Calculated properties

Calculations on orthorhombic Pr2ZrS5 (No. 62) with r2SCAN+rVV10 (remark: 4f moments left out) yield a magnetic moment of 0.00 μB/formula unit.
With BEEF-vdW, we obtain for rhombohedral RbSmO2 (No. 166) (remark: other calculations of this phase find no net moment) a magnetic moment of 5.0 μB/formula unit.
Calculations on tetragonal MgTaSbO6 (No. 102) with r2SCAN+rVV10 yield a magnetic moment of 0.00 μB/formula unit.
With DFT-r2SCAN, we obtain for monoclinic W23Rh48Si (No. 6) a magnetic moment of 0.00 μB/formula unit.
Calculations on chalcopyrite CdGeAs2 (I-42d) with DFT-HSE06 yield a magnetic moment of 0.00 μB/formula unit.
With DFT-r2SCAN, we obtain for Rh2Ge (Pnma) a magnetic moment of 0.00 μB/formula unit.
With DFT-r2SCAN, we obtain for ScCrB4 (Cmmm) a magnetic moment of 0.00 μB/formula unit.
Calculations on PbGaF7 (Imma) with r2SCAN+rVV10 yield a magnetic moment of 0.00 μB/formula unit.
With DFT-HSE06, we obtain for BiSbF8 (P-1) a magnetic moment of 0.00 μB/formula unit.
With optPBE-vdW, we obtain for manganese aluminum boride MAB phase (remark: other calculations of this phase find no net moment) a magnetic moment of 0.53 μB/formula unit.
Calculations on Tl2CoI4 (P21/m) with r2SCAN+U+rVV10 yield a magnetic moment of 0.00 μB/formula unit.
With DFT-r2SCAN, we obtain for tetragonal MgNi4Al8 (No. 139) a magnetic moment of 0.00 μB/formula unit.